| formula | space group | functional | result |
|---|---|---|---|
| La8Sn3BiON2F | P2_1, No. 4 | r2SCAN meta-GGA | conventional cell volume (32 atoms) 936.3 Å³ |
| ordered Mg0.875Cd0.125S0.5Te0.25Se0.25 | Pm, No. 6 | GGA-PBEsol | conventional cell volume (16 atoms) 417.4 Å³; volume per atom 26.09 Å³ |
| Ga5N3As2 | R3m, No. 160 | r2SCAN meta-GGA | conventional cell volume (hexagonal axes) 465.5 Å³; number of atoms in the cell 30; volume per atom 15.52 Å³ |
| SnC8Si | P1, No. 1 | GFN1-xTB (tight binding) | conventional cell volume 78.85 Å³; number of formula units Z 1 |
| CdHgZn4Se2Te4 | C2, No. 5 | Stillinger-Weber (force field) | conventional cell volume 675.3 Å³; number of formula units Z 2 |
| HfRhCuAl | F-43m | HISS | conventional cell volume (16 atoms) 242.2 Å³; volume per atom 15.14 Å³ |
| Pb2Sn2SeS2Te | Cm | vdW-DF2 | conventional cell volume 523.7 Å³; number of formula units Z 2 |
| HfO2 | P42/nmc | rVV10 | conventional cell volume 68.25 Å³; number of formula units Z 2 |
| MoRhNi2 | P4/mmm | r²SCAN+rVV10 | conventional cell volume (Z = 1) 49.62 Å³ |
| Pb4S2SeTe | Pmm2, No. 25 | rev-vdW-DF2 | conventional cell volume 231.4 Å³; number of formula units Z 1 |
| AlPSSe3 | P1, No. 1 | GGA-PBEsol | conventional cell volume 147.6 Å³; number of formula units Z 1; volume per atom 24.60 Å³ |
| zinc indium tin nitride (ZnIn2SnN4) | Pmm2, No. 25 | MACE-MPA-0 (machine-learned potential) | conventional cell volume 120.1 Å³; number of formula units Z 1 |
| kotulskite (PdTe) | P6_3/mmc, No. 194 | BEEF-vdW | conventional cell volume (4 atoms) 90.57 Å³; volume per atom 22.64 Å³ |
| LiZnN | F-43m | PBEsol+D3 | conventional cell volume (Z = 4) 112.4 Å³ |
| Fe-Pt compound Fe7Pt | Im-3m, No. 229 | LAK | conventional cell volume 209.4 Å³; number of atoms in the cell 16 |
| Y-Ti-Ag compound YTiAg4 | Cmmm, No. 65 | PET-OMat-S (machine-learned potential) | conventional cell volume (Z = 2) 233.5 Å³ |
| LuF3 | P-3m1 | r2SCAN meta-GGA | conventional cell volume 55.24 Å³; number of formula units Z 1 |
| Li-Cd-In compound Li2CdIn | F-43m, No. 216 | AM05 | conventional cell volume (16 atoms) 292.1 Å³; volume per atom 18.26 Å³ |
| NiAsS | P213 | DFT-LDA | conventional cell volume 172.2 Å³; number of formula units Z 4 |
| ordered Na0.5K0.5TlBr2 | Cmmm, No. 65 | MACE-MPA-0 (machine-learned potential) | conventional cell volume (16 atoms) 581.2 Å³ |
| Cu-Au compound Cu5Au7 | P4/mmm, No. 123 | r2SCAN meta-GGA | conventional cell volume (Z = 1) 180.6 Å³ |
| Ca-La-Cd compound CaLa2Cd3 | P4/mmm, No. 123 | r2SCAN meta-GGA | conventional cell volume 178.0 Å³; number of atoms in the cell 6; volume per atom 29.67 Å³ |
| vanadium molybdenum arsenide (VMo2As) | I-42m, No. 121 | GGA-PBE | conventional cell volume (Z = 8) 480.3 Å³ |
| hafnium zirconium titanium sulfide (Hf2ZrTiS8) | P2/m, No. 10 | PET-OMAD-S+D3(BJ) (machine-learned potential) | conventional cell volume 233.4 Å³; number of formula units Z 1 |
| zirconium niobium tungsten nitride (ZrNbWN3) | P-3m1, No. 164 | r²SCAN+rVV10 | conventional cell volume 130.9 Å³; number of formula units Z 2 |
| Ag11V12IF72 | Pm, No. 6 | r2SCAN meta-GGA | conventional cell volume 1411 Å³; number of atoms in the cell 96; volume per atom 14.70 Å³ |
| NbS2Cl2 | C2/m, No. 12 | HSE06+D3 | conventional cell volume 412.0 Å³; number of formula units Z 4 |
| ordered CdSe0.75S0.25 | P-43m, No. 215 | GGA-PBE | conventional cell volume 231.0 Å³; number of atoms in the cell 8 |
| B2 RhZr | - | MS2 | conventional cell volume 35.01 Å³; number of formula units Z 1; volume per atom 17.51 Å³ |
| Zr2BI2 | R-3m, No. 166 | rev-vdW-DF2 | conventional cell volume (hexagonal axes, 15 atoms) 358.8 Å³ |
| Sc3BN4 | Pm, No. 6 | PET-MAD-S 1.6 (machine-learned potential) | conventional cell volume (16 atoms) 197.8 Å³ |
| silver yttrium sulfide (AgYS2) | Amm2, No. 38 | r2SCAN meta-GGA | conventional cell volume (32 atoms) 732.6 Å³ |